First-principles data

orthorhombic IrLaSe3 (space group #62) was studied in r²SCAN shifted to the HSE06 gap, where its index of refraction for a-polarized light (589 nm) equals 3.83, its index of refraction for b-polarized light (589 nm) equals 4.64 and its refractive index for 589 nm light polarised parallel to the c-axis equals 3.81. Within r²SCAN+rVV10 shifted to the HSE06 gap, monoclinic As4CaIn2Sr2 (space group #12) is found to have a principal index of refraction at λ = 589 nm with vibration direction 8° from c of 3.80, an index of refraction for b-polarized light (589 nm) of 3.60 and a n(589 nm) nearly ⊥ bc of 4.03. Within r²SCAN+U shifted to the HSE06 gap, monoclinic As2FeO6Sr2 (space group #12) is found to have a principal index of refraction at λ = 589 nm with vibration direction 18° from c of 1.98, an index of refraction for b-polarized light (589 nm) of 2.12 and a n (λ = 589 nm, E at 38° to a) of 2.12. triclinic Cl8CrCu2K (space group #2) was studied in r²SCAN+U+rVV10 shifted to the HSE06 gap, where its n (λ = 589 nm, E at 15° to a) equals 1.79, its refractive index n at 31° from [010] (λ = 589 nm) equals 1.95 and its principal index of refraction at λ = 589 nm with vibration direction 27° from c equals 2.02. Within r²SCAN shifted to the HSE06 gap, hexagonal bismuth phosphate (space group #152) is found to have a n_o(589 nm) of 1.84 and a refractive index for 589 nm light polarised parallel to the c-axis of 1.90. Within r²SCAN+U shifted to the HSE06 gap, BaCrSi4O10 (space group P4/ncc) is found to have a n_o(589 nm) of 1.61 and a refractive index for 589 nm light polarised parallel to the c-axis of 1.63. C12H10AgN3O5 (space group C2) was studied in r²SCAN+rVV10 shifted to the HSE06 gap, where its principal index of refraction at λ = 589 nm with vibration direction 24° from c equals 1.61, its n (λ = 589 nm, E at 25° to a) equals 1.93 and its index of refraction for b-polarized light (589 nm) equals 1.98. orthorhombic EuMo2O8Tl (space group #60) was studied in r²SCAN shifted to the HSE06 gap, where its index of refraction for a-polarized light (589 nm) equals 2.05, its index of refraction for b-polarized light (589 nm) equals 2.06 and its refractive index for 589 nm light polarised parallel to the c-axis equals 2.06. Within r²SCAN+rVV10 shifted to the HSE06 gap, monoclinic C14H15N3 (space group #9) is found to have a n (λ = 589 nm, E at 13° to a) of 1.81, an index of refraction for b-polarized light (589 nm) of 1.87 and a principal index of refraction at λ = 589 nm with vibration direction 37° from c of 1.92. Within r²SCAN shifted to the HSE06 gap, monoclinic AgF11PdSn2 (space group #12) is found to have a principal index of refraction at λ = 589 nm with vibration direction 7° from c of 1.58, an index of refraction for b-polarized light (589 nm) of 1.61 and a n(589 nm) nearly ⊥ bc of 1.68. orthorhombic NaRb3Te2 (space group #72) was studied in r²SCAN+rVV10 shifted to the HSE06 gap, where its index of refraction for a-polarized light (589 nm) equals 2.13, its index of refraction for b-polarized light (589 nm) equals 2.14 and its refractive index for 589 nm light polarised parallel to the c-axis equals 2.11. monoclinic AcO6Ra2Ta (space group #12) was studied in r²SCAN shifted to the HSE06 gap, where its index of refraction for b-polarized light (589 nm) equals 2.04, its n (λ = 589 nm, E at 20° to a) equals 2.04 and its principal index of refraction at λ = 589 nm with vibration direction 15° from c equals 2.05. KCr2SnO8 (space group P1) was studied in r²SCAN+U shifted to the HSE06 gap, where its principal index of refraction at λ = 589 nm with vibration direction 21° from c equals 1.50, its n (λ = 589 nm, E at 52° to a) equals 2.02 and its refractive index n at 29° from [010] (λ = 589 nm) equals 3.02. Within r²SCAN+rVV10 shifted to the HSE06 gap, trigonal Hg2S2Zr (space group #164) is found to have a n_o(589 nm) of 4.27 and a refractive index for 589 nm light polarised parallel to the c-axis of 3.41. Within r²SCAN shifted to the HSE06 gap, Na2AcTcN4 (space group Pmn21) is found to have an index of refraction for a-polarized light (589 nm) of 2.63, an index of refraction for b-polarized light (589 nm) of 2.42 and a refractive index for 589 nm light polarised parallel to the c-axis of 2.49. Within r²SCAN+U shifted to the HSE06 gap, monoclinic K2Co(HPO3)2·2H2O (space group #12) is found to have a refractive index at 589 nm approximately along c* of 1.56, a n (λ = 589 nm, E at 4° to a) of 1.57 and an index of refraction for b-polarized light (589 nm) of 1.60. Within r²SCAN+rVV10 shifted to the HSE06 gap, monoclinic I2N2Pb (space group #12) is found to have a refractive index for 589 nm light polarised parallel to the c-axis of 2.22, an index of refraction for b-polarized light (589 nm) of 2.32 and a n(589 nm) for E ⊥ bc of 2.35. orthorhombic LaBr3 (lanthanum bromide) (space group #63) was studied in r²SCAN+rVV10 shifted to the HSE06 gap, where its index of refraction for a-polarized light (589 nm) equals 2.17, its index of refraction for b-polarized light (589 nm) equals 2.06 and its refractive index for 589 nm light polarised parallel to the c-axis equals 2.13. In the lab, LaBr3 (P63/m) shows a refractive index of 2.05 (Ce-doped). Within r²SCAN+rVV10 shifted to the HSE06 gap, monoclinic Au2GeS2Se2Sr (space group #5) is found to have an index of refraction for b-polarized light (589 nm) of 2.71, a n (λ = 589 nm, E at 4° to a) of 2.93 and a refractive index at 589 nm approximately along c* of 3.01. Within r²SCAN+U shifted to the HSE06 gap, monoclinic CMnNa2O7Si (space group #11) is found to have a n (λ = 589 nm, E at 12° to a) of 1.79, an index of refraction for b-polarized light (589 nm) of 1.83 and a principal index of refraction at λ = 589 nm with vibration direction 10° from c of 1.97. trigonal CeNiO6Pu (space group #163) was studied in r²SCAN+U shifted to the HSE06 gap, where its n_o(589 nm) equals 2.64 and its refractive index for 589 nm light polarised parallel to the c-axis equals 2.51. orthorhombic O10PSb5 (space group #19) was studied in r²SCAN shifted to the HSE06 gap, where its index of refraction for a-polarized light (589 nm) equals 2.19, its index of refraction for b-polarized light (589 nm) equals 2.15 and its refractive index for 589 nm light polarised parallel to the c-axis equals 2.12. Within r²SCAN shifted to the HSE06 gap + SOC, rhombohedral AgBr6LiPb2 (space group #146) is found to have a n_o(589 nm) of 2.30 and a refractive index for 589 nm light polarised parallel to the c-axis of 2.24. Within r²SCAN shifted to the HSE06 gap, K2PtU3O12 (space group R-3m) is found to have a n_o(589 nm) of 2.12 and a refractive index for 589 nm light polarised parallel to the c-axis of 2.23. orthorhombic CaO4Ti2 (space group #59) was studied in r²SCAN+U shifted to the HSE06 gap, where its index of refraction for a-polarized light (589 nm) equals 2.43, its index of refraction for b-polarized light (589 nm) equals 2.06 and its refractive index for 589 nm light polarised parallel to the c-axis equals 2.60. Within r²SCAN+U shifted to the HSE06 gap, monoclinic CrCl2 (chromium(II) chloride) (space group #14) is found to have a principal index of refraction at λ = 589 nm with vibration direction 13° from c of 1.82, an index of refraction for b-polarized light (589 nm) of 1.84 and a n (λ = 589 nm, E at 14° to a) of 1.92. Within r²SCAN+rVV10 shifted to the HSE06 gap, rhombohedral KLaTe2 (space group #166) is found to have a n_o(589 nm) of 2.79 and a refractive index for 589 nm light polarised parallel to the c-axis of 2.53. Within r²SCAN shifted to the HSE06 gap, monoclinic AgO8OsP2 (space group #12) is found to have a refractive index along c* at a wavelength of 589 nm of 1.23, a n (λ = 589 nm, E at 25° to a) of 2.27 and a refractive index n at 25° from [010] (λ = 589 nm) of 2.68. Within r²SCAN shifted to the HSE06 gap + SOC, monoclinic Li2PbS3SeSn (space group #8) is found to have a n (λ = 589 nm, E at 28° to a) of 2.90, an index of refraction for b-polarized light (589 nm) of 3.08 and a principal index of refraction at λ = 589 nm with vibration direction 12° from c of 3.14. MnAlPaO5 (space group C2/c) was studied in r²SCAN+U shifted to the HSE06 gap, where its index of refraction for b-polarized light (589 nm) equals 2.21, its principal index of refraction at λ = 589 nm with vibration direction 18° from c equals 2.24 and its n (λ = 589 nm, E at 28° to a) equals 2.29. trigonal Cl2Fr3I (space group #164) was studied in r²SCAN shifted to the HSE06 gap + SOC, where its n_o(589 nm) equals 1.70 and its refractive index for 589 nm light polarised parallel to the c-axis equals 1.71. Within r²SCAN+rVV10 shifted to the HSE06 gap, triclinic B2F8H6N2 (space group #2) is found to have a principal index of refraction at λ = 589 nm with vibration direction 9° from c of 1.39, a n (λ = 589 nm, E at 9° to a) of 1.39 and a RI (λ = 589 nm, close to the ac-plane normal) of 1.41.